DFT results

Task: estimate the PBEsol+DMFT at 600 K with a fixed double counting result for Pm2RuGa3 intermetallic (P63/mmc) (remark: 4f levels left out).
Answer: percentage of magnetic-ion-derived states at the poorer edge of the DMFT gap Eg, reported as 0 if Eg is zero or set by a wide band 0.00 %

Q: What does r²SCAN+rVV10 with HSE06 band edges give for an Y_In center in zinc-blende indium arsenide (in the growth that favours it most)?
A: The defect formation energy at mid-gap is 1.66 eV.

Task: estimate the r²SCAN with HSE06 band edges result for Ag vacancy in AgZn3GaS5 (P1) (site 1a at 0.5 0.13 0.4) (remark: further charges may be stable).
Answer: transition level ε(-/0) measured from the VBM 0.32 eV and transition level ε(-/0) measured down from the CBM 2.53 eV

Q: What does r²SCAN+U shifted to the HSE06 gap give for Bi3V16O32 (P1)?
A: The zero-frequency electronic refractive index is 3.11, the high-frequency dielectric constant is 9.69, the refractive index n (λ = 589 nm) is 2.46, the zero-frequency electronic birefringence Δn(0) is 0.357, the double refraction for 589 nm light is 0.486 and the direct absorption onset at α = 1 μm⁻¹ is 1.00 eV.

Q: What does r²SCAN with HSE06 band edges give for a H_i center in ordered In0.5Al0.5P (P-4m2) (in the growth that favours it most)?
A: The ΔEf(q = +1) with the Fermi energy at the VBM is 0.82 eV and the ΔEf(q = -1) with the Fermi energy at the VBM is 3.34 eV.

Q: What does mBEEF give for Ge2HfN2Zr3 (P3m1)?
A: The mean atomic volume is 15.4 Å^3/atom.

Q: What does DFT (r2SCAN) give for the inner-shell 1s electrons of O atoms in eulytite-type bismuth germanate (reference: IrO2, in space group 136)?
A: The binding energy relative to the valence band maximum is 528.48 eV, the binding energy shift ΔEB is -1.52 eV, the initial-state term of the binding energy shift ΔEB is -3.03 eV and the final-state contribution to the CLS is 1.52 eV.

Task: estimate the r²SCAN+rVV10 with HSE06 band edges result for the orthorhombic CaH2(001)/zinc-blende AlSb(110) interface.
Answer: valence band lineup (film measured from the substrate) -2.25 eV and conduction band lineup (film measured from the substrate) 0.326 eV

Task: estimate the r²SCAN+U result for dysprosium molybdenum oxide (Dy5Mo2O12) (C2).
Answer: modulus of elasticity in shear 69.2 GPa, Young modulus 182 GPa, Poisson coefficient 0.32, calculated density 7.94 g/cm^3, K 167 GPa and universal elastic anisotropy index 0.44

Q: What does DFT (r2SCAN) give for AsCaOSc (Pmma)?
A: The mean atomic volume is 20.6 Å^3/atom.

Task: estimate the r²SCAN+rVV10 shifted to the HSE06 gap result for barium palladium bismuth antimonide (Ba4PdBi2Sb2) (C2/m).
Answer: zero-frequency electronic refractive index 3.56, high-frequency dielectric constant 12.7, refractive index n (λ = 589 nm) 3.99, zero-frequency electronic birefringence Δn(0) 0.451, double refraction for 589 nm light 1.053 and direct absorption onset at α = 1 μm⁻¹ 1.03 eV

Q: What does r²SCAN with HSE06 band edges give for a C_O center in monazite-type bismuth phosphate (P21/c) (site 4e at 0.35 0.6 0.04, in the growth that favours it most) (remark: further charges may be stable)?
A: The ΔEf(q = -2) with the Fermi energy at the VBM is 9.69 eV.